Calculated properties

Compound & Space group & Method & Mean electron mass [m_e] \\
\hline
WMo₂Se₄S₂ & P3m1, no. 156 & r2SCAN+rVV10 & 0.43 \\
RbAlSe2 & C2/c & r2SCAN & 0.28 \\
K₂NiWO₂(PO₄)₂ & P4₁2₁2, no. 92 & r2SCAN+U & 7.60 \\
C10H13ClN6O3 & P-1 & r2SCAN+rVV10 & 6.70 \\